Task: estimate the HSE06, intrinsic part, bands filled at 300 K result for AuH2Pd2 [I4/mmm, no. 139].
Answer: spin-Hall conductivity (SHC) at the HSE06 level 195 ħ/e S/cm and HSE06 spin Hall conductivity with spin polarization parallel to the spin current 23 ħ/e S/cm

Q: What does HSE06, intrinsic part, bands filled at 300 K give for BaCd2Bi2 [I4/mmm]?
A: The spin-Hall conductivity (SHC) at the HSE06 level is 79 ħ/e S/cm and the HSE06 spin Hall conductivity with spin polarization parallel to the spin current is 105 ħ/e S/cm.